DFT results

compound & symmetry & method & result \\
\hline
Sr$_{2}$CuO$_{2}$Cl & R$\bar{3}$m, #166 & r2SCAN & field gradient Vzz (Cl) 0.67 ×10²¹ V/m²; field gradient's asymmetry (Cl) 0.00; quadrupole coupling size (Cl) 1.33 MHz; highest NQR line (Cl) 0.663 MHz \\
ZrTi$_{2}$Ni$_{2}$Pd$_{2}$As$_{4}$ & Pm, #6 & r2SCAN & field gradient Vzz (Zr) -4.48 ×10²¹ V/m²; field gradient's asymmetry (Zr) 0.12; quadrupole coupling size (Zr) 19.0 MHz; highest NQR line (Zr) 5.70 MHz \\
TmMoO$_{4}$ & C2/c, #15 & r2SCAN+U & field gradient Vzz (Mo) 2.84 ×10²¹ V/m²; field gradient's asymmetry (Mo) 0.76; quadrupole coupling size (Mo) 1.51 MHz; highest NQR line (Mo) 0.416 MHz \\
UGa$_2$SrCl$_8$ & P2/m & r2SCAN+rVV10 & field gradient Vzz (Sr) 4.87 ×10²¹ V/m²; field gradient's asymmetry (Sr) 0.43; quadrupole coupling size (Sr) 35.9 MHz; highest NQR line (Sr) 5.89 MHz; field gradient Vzz (Ga) 4.46 ×10²¹ V/m²; field gradient's asymmetry (Ga) 0.48 \\
InSn$_{5}$Se$_{6}$ & C2/m, #12 & r2SCAN+rVV10 & field gradient Vzz (In) -0.72 ×10²¹ V/m²; field gradient's asymmetry (In) 0.13; quadrupole coupling size (In) 13.5 MHz; highest NQR line (In) 2.24 MHz \\
Sr$_{3}$Pt$_{8}$Ag & R3m, #160 & r2SCAN & field gradient Vzz (Ag) -0.96 ×10²¹ V/m²; field gradient's asymmetry (Ag) 0.00 \\
Sc$_{2}$Pd$_{2}$Ge$_{3}$ & Cmcm, #63 & r2SCAN & field gradient Vzz (Pd) -2.17 ×10²¹ V/m²; field gradient's asymmetry (Pd) 0.41; quadrupole coupling size (Pd) 34.6 MHz; highest NQR line (Pd) 10.1 MHz \\
CaPt2Si2 & P4/nmm & r2SCAN & field gradient Vzz (Ca) 1.20 ×10²¹ V/m²; field gradient's asymmetry (Ca) 0.00; quadrupole coupling size (Ca) 1.19 MHz; highest NQR line (Ca) 0.255 MHz \\
TlSb(CO$_{3}$)$_{2}$ & C2/c, #15 & r2SCAN+rVV10 & field gradient Vzz (C) 2.61 ×10²¹ V/m²; field gradient's asymmetry (C) 0.71 \\
W$_{3}$Al$_{4}$Ge$_{2}$ & C2, #5 & r2SCAN & field gradient Vzz (Ge) -5.98 ×10²¹ V/m²; field gradient's asymmetry (Ge) 0.20; quadrupole coupling size (Ge) 28.3 MHz; highest NQR line (Ge) 4.71 MHz \\
NbIr7 & Fm-3m & r2SCAN & field gradient Vzz (Nb) 0.00 ×10²¹ V/m² \\
Fe$_{6}$Ga$_{2}$C & P4/mmm, #123 & r2SCAN & field gradient Vzz (Ga) 1.88 ×10²¹ V/m²; field gradient's asymmetry (Ga) 0.00; quadrupole coupling size (Ga) 7.77 MHz; highest NQR line (Ga) 3.89 MHz; field gradient Vzz (C) -0.42 ×10²¹ V/m²; field gradient's asymmetry (C) 0.00 \\
CeAgVO5 & C2/c & r2SCAN & field gradient Vzz (Ag) -11.3 ×10²¹ V/m²; field gradient's asymmetry (Ag) 0.58; field gradient Vzz (Ce) -11.3 ×10²¹ V/m²; field gradient's asymmetry (Ce) 0.53; field gradient Vzz (V) -0.93 ×10²¹ V/m²; field gradient's asymmetry (V) 0.53 \\
WMo$_{2}$MnB$_{4}$ & Amm2, #38 & r2SCAN & field gradient Vzz (W) -8.22 ×10²¹ V/m²; field gradient's asymmetry (W) 0.41; field gradient Vzz (Mo) 2.48 ×10²¹ V/m²; field gradient's asymmetry (Mo) 0.95; quadrupole coupling size (Mo) 1.32 MHz; highest NQR line (Mo) 0.351 MHz \\
RhPdPt$_{2}$ & R$\bar{3}$m, #166 & r2SCAN & field gradient Vzz (Rh) 0.86 ×10²¹ V/m²; field gradient's asymmetry (Rh) 0.00; field gradient's asymmetry (Pd) 0.00 \\
YGa$_{2}$Al & Cmcm, #63 & r2SCAN & field gradient Vzz (Al) 1.20 ×10²¹ V/m²; field gradient's asymmetry (Al) 0.15; quadrupole coupling size (Al) 4.24 MHz; highest NQR line (Al) 1.27 MHz \\